Simulation summary

KAlH4 (Pnma) by r2SCAN => volume of the conventional unit cell (Z = 4) 364.1 Å³